Calculated properties

DFT-r2SCAN predicts that MgPd2Au6 in P42/mnm, tetragonal has an energy above the hull (EAH) of 4 meV/atom, an energy of cohesion of 3.66 eV atom⁻¹, an electronic DOS g(EF) of 0.26 per eV per atom, an unenhanced Sommerfeld coefficient γ of 5.49 mJ/(mol K²), a density of 15.66 g/cc and an E_form (SOC) of -0.285 eV atom⁻¹. r2SCAN+rVV10 predicts that La4CoPdI2 in P2/m has an energy above the hull (EAH) of 0.0 meV/atom, an energy of cohesion of 4.55 eV atom⁻¹, an electronic DOS g(EF) of 0.61 per eV per atom, an unenhanced Sommerfeld coefficient γ of 11.44 mJ/(mol K²), a density of 6.46 g/cc and an E_form (SOC) of -0.881 eV atom⁻¹. DFT-r2SCAN gives GaSn in Cmcm, orthorhombic an energy above the hull (EAH) of 142 meV/atom, an energy of cohesion of 2.91 eV atom⁻¹, an electronic DOS g(EF) of 0.44 per eV per atom, an unenhanced Sommerfeld coefficient γ of 2.08 mJ/(mol K²), a density of 6.74 g/cc and an E_form (SOC) of 0.144 eV atom⁻¹. DFT-r2SCAN gives Rh3Ga16 in Ccce, orthorhombic an energy above the hull (EAH) of 1 meV/atom, an energy of cohesion of 3.55 eV atom⁻¹, an electronic DOS g(EF) of 0.21 per eV per atom, an unenhanced Sommerfeld coefficient γ of 9.3 mJ/(mol K²) and a density of 7.46 g/cc.